Calculations on WNiSrBaO<sub>6</sub> in F-43m, no. 216 with r2SCAN+U yield a heat capacity at constant volume (50 K) of 45 J/(mol K), a heat capacity at constant volume (100 K) of 101 J/(mol K), a heat capacity at constant volume (200 K) of 167 J/(mol K), a heat capacity at constant volume (298 K) of 200 J/(mol K), a heat capacity at constant volume (600 K) of 234 J/(mol K) and a heat capacity at constant volume (1000 K) of 244 J/(mol K).
With r2SCAN, we obtain for Y3Mg3AgAl2 in P-62m an E<sub>hull</sub> of 0.0 meV atom⁻¹, a cohesion energy of 3.43 eV per atom, a total density of states (TDOS) at E<sub>F</sub> of 0.42 per eV per atom, a bare electronic specific heat coefficient γ of 9.00 mJ/(mol K²) and a D<sub>calc</sub> of 3.93 g/cm^3.
Calculations on NbCo2NiSi5 in P3m1 with PBEsol+DMFT yield a γ<sub>el</sub> of 5.166 mJ/(mol K²).
With PBEsol+DMFT, we obtain for WAg2Ni2 in C2/m (-2% biaxial strain in the (001) plane) a γ<sub>el</sub> of 2.775 mJ/(mol K²).